With TM, we obtain for cubic CsTlRuF6 (space group F-43m) a net magnetic moment μ of 0.2 μ_B/atom.

With r2SCAN, we obtain for cubic CrAu3 (space group Pm-3m) a net magnetic moment μ of 1.2 μ_B/atom.

Calculations on trigonal MgMnTeO6 (space group P312) (8 GPa) with DD-r2SCANH (remark: not the ground state) yield a net magnetic moment μ of 0.3 μ_B/atom.

Calculations on monoclinic Na2Rh2US6 (space group C2/m) with r2SCAN yield a net magnetic moment μ of 0.0 μ_B/atom.

With r2SCAN, we obtain for Ag2In (space group C2/c) a net magnetic moment μ of 0.0 μ_B/atom.

With r2SCAN+U, we obtain for rhombohedral Co3TeO8 (space group R-3m) a net magnetic moment μ of 0.1 μ_B/atom.

Calculations on hexagonal Ba3Al5 (space group P63/mmc) with r2SCAN yield a net magnetic moment μ of 0.0 μ_B/atom.

Calculations on cubic diyttrium triselenide (space group Ia-3) with r2SCAN yield a net magnetic moment μ of 0.0 μ_B/atom.

Calculations on tetragonal Ag2MgSiSe4 (space group I-4) with r2SCAN yield a net magnetic moment μ of 0.0 μ_B/atom.

Calculations on hexagonal iron monoselenide with r2SCAN+rVV10 yield a net magnetic moment μ of 0.0 μ_B/atom.

With r2SCANh, we obtain for monoclinic RbCaScS3 (space group P21/m) a net magnetic moment μ of 0.0 μ_B/atom.

Calculations on tetragonal CaCoPdGe2 (space group I-4m2) with PBEsol yield a net magnetic moment μ of 0.1 μ_B/atom.